Simulation summary

## Cu2CdSiTeS3 in Cm, at 300 K
DFT (r2SCAN) results
cubic forces at classical thermal displacements percent of harmonic: 21
four phonon percent of heat carrying phonons scattering: 14
tunnelling percent of conductivity: 3

## L12 MnPt3, at a temperature of 600 K
DFT (r2SCAN) results
cubic forces at classical thermal displacements percent of harmonic: 22
four phonon percent of heat carrying phonons scattering: 11
tunnelling percent of conductivity: 4

## cubic RbNiF3 in Pm-3m, at 300 K
r²SCAN+U results
cubic forces at classical thermal displacements percent of harmonic: 25
four phonon percent of heat carrying phonons scattering: 10
tunnelling percent of conductivity: 5

## orthorhombic distrontium silicide, at a temperature of 600 K
DFT (r2SCAN) results
cubic forces at classical thermal displacements percent of harmonic: 26
four phonon percent of heat carrying phonons scattering: 16
tunnelling percent of conductivity: 22

## AgZnInF6 (silver zinc indium fluoride) in P-31c, at a temperature of 300 K
DFT (r2SCAN) results
cubic forces at classical thermal displacements percent of harmonic: 24
four phonon percent of heat carrying phonons scattering: 18
tunnelling percent of conductivity: 27

## AuIrS2 (gold iridium sulfide) in R-3m, at a temperature of 300 K
DFT (r2SCAN) results
cubic forces at classical thermal displacements percent of harmonic: 13
four phonon percent of heat carrying phonons scattering: 15
tunnelling percent of conductivity: 0.00

## intermetallic ZrAuIn in F-43m, at a temperature of 600 K
DFT (r2SCAN) results
cubic forces at classical thermal displacements percent of harmonic: 21
four phonon percent of heat carrying phonons scattering: 10
tunnelling percent of conductivity: 1

## SrSO4 in P21/c, at 600 K
DFT (r2SCAN) results
cubic forces at classical thermal displacements percent of harmonic: 19

## kesterite-type CZTSe, at a temperature of 300 K
DFT (r2SCAN) results
cubic forces at classical thermal displacements percent of harmonic: 22
four phonon percent of heat carrying phonons scattering: 17
tunnelling percent of conductivity: 2

## U2ZrS5 (uranium zirconium sulfide) in Pnma, at a temperature of 300 K
DFT (r2SCAN) results
cubic forces at classical thermal displacements percent of harmonic: 17
four phonon percent of heat carrying phonons scattering: 4
tunnelling percent of conductivity: 7

## orthorhombic tantalum(V) nitride, at a temperature of 600 K
DFT (r2SCAN) results
cubic forces at classical thermal displacements percent of harmonic: 17
four phonon percent of heat carrying phonons scattering: 10
tunnelling percent of conductivity: 10

## In2AlVO6 (indium aluminum vanadium oxide) in R3, at a temperature of 300 K
r²SCAN+U results
cubic forces at classical thermal displacements percent of harmonic: 14
four phonon percent of heat carrying phonons scattering: 4
tunnelling percent of conductivity: 5

## CrMoSe4 (chromium molybdenum selenide) in P-6m2, at a temperature of 300 K
r²SCAN+rVV10 results
cubic forces at classical thermal displacements percent of harmonic: 14
four phonon percent of heat carrying phonons scattering: 4
tunnelling percent of conductivity: 0.00

## Ba2(BO3)Br in P-3m1, at a temperature of 300 K
DFT (r2SCAN) results
cubic forces at classical thermal displacements percent of harmonic: 15
four phonon percent of heat carrying phonons scattering: 10
tunnelling percent of conductivity: 8

## MgFeGeO4 in Imma, at a temperature of 600 K
r²SCAN+U results
cubic forces at classical thermal displacements percent of harmonic: 23
four phonon percent of heat carrying phonons scattering: 6
tunnelling percent of conductivity: 8

## FePS in Pmn2_1, at a temperature of 600 K
DFT (r2SCAN) results
cubic forces at classical thermal displacements percent of harmonic: 16
four phonon percent of heat carrying phonons scattering: 13
tunnelling percent of conductivity: 1

## KZnB3O6 in P-1, at a temperature of 300 K
DFT (r2SCAN) results
cubic forces at classical thermal displacements percent of harmonic: 13

## Sr2YFeO5 (strontium yttrium iron oxide) in Cmc2_1, at a temperature of 300 K
r²SCAN+U results
cubic forces at classical thermal displacements percent of harmonic: 17
four phonon percent of heat carrying phonons scattering: 10
tunnelling percent of conductivity: 10

## RbCdCl3 in Pnma, at 300 K
r²SCAN+rVV10 results
cubic forces at classical thermal displacements percent of harmonic: 28
four phonon percent of heat carrying phonons scattering: 10
tunnelling percent of conductivity: 21

## β-TiBr3 in P63/mcm, at 300 K
r²SCAN+U+rVV10 results
cubic forces at classical thermal displacements percent of harmonic: 19
four phonon percent of heat carrying phonons scattering: 24
tunnelling percent of conductivity: 2

## Na4MgGe2Se6 in C2, at 300 K
DFT (r2SCAN) results
cubic forces at classical thermal displacements percent of harmonic: 21
four phonon percent of heat carrying phonons scattering: 10
tunnelling percent of conductivity: 21

## ZnMnTeO6 in P-31c, at a temperature of 600 K
r²SCAN+U results
cubic forces at classical thermal displacements percent of harmonic: 17
four phonon percent of heat carrying phonons scattering: 17
tunnelling percent of conductivity: 11

## zinc orthoarsenite in P2_1/c, at a temperature of 600 K
DFT (r2SCAN) results
cubic forces at classical thermal displacements percent of harmonic: 25
four phonon percent of heat carrying phonons scattering: 40
tunnelling percent of conductivity: 47

## Hg2GeSiP4 in I-4, at a temperature of 300 K
DFT (r2SCAN) results
cubic forces at classical thermal displacements percent of harmonic: 18
four phonon percent of heat carrying phonons scattering: 27
tunnelling percent of conductivity: 2

## CaGa2P2 (calcium gallium phosphide) in P6_3/mmc, at a temperature of 300 K
DFT (r2SCAN) results
cubic forces at classical thermal displacements percent of harmonic: 18
four phonon percent of heat carrying phonons scattering: 5
tunnelling percent of conductivity: 2

## Ca3SeS2 in P-3m1, at a temperature of 600 K
DFT (r2SCAN) results
cubic forces at classical thermal displacements percent of harmonic: 26
four phonon percent of heat carrying phonons scattering: 19
tunnelling percent of conductivity: 5

## Rb2Sn(IO3)6 in R-3, at a temperature of 600 K
DFT (r2SCAN) results
cubic forces at classical thermal displacements percent of harmonic: 23
four phonon percent of heat carrying phonons scattering: 21
tunnelling percent of conductivity: 52

## BeGaAlSe4 in I-4, at 300 K
DFT (r2SCAN) results
cubic forces at classical thermal displacements percent of harmonic: 16
four phonon percent of heat carrying phonons scattering: 5
tunnelling percent of conductivity: 0.00

## ZnWO4 in P2/c, at 600 K
DFT (r2SCAN) results
cubic forces at classical thermal displacements percent of harmonic: 20
four phonon percent of heat carrying phonons scattering: 15
tunnelling percent of conductivity: 23

## Ge3O4 in P4_2/mbc, at a temperature of 600 K
DFT (r2SCAN) results
cubic forces at classical thermal displacements percent of harmonic: 19
four phonon percent of heat carrying phonons scattering: 8
tunnelling percent of conductivity: 13

## Y2TeS2 in Immm, at 300 K
r²SCAN+rVV10 results
cubic forces at classical thermal displacements percent of harmonic: 18
four phonon percent of heat carrying phonons scattering: 23
tunnelling percent of conductivity: 2

## SrMnPF in P4/nmm, at a temperature of 600 K
DFT (r2SCAN) results
cubic forces at classical thermal displacements percent of harmonic: 28
four phonon percent of heat carrying phonons scattering: 12
tunnelling percent of conductivity: 4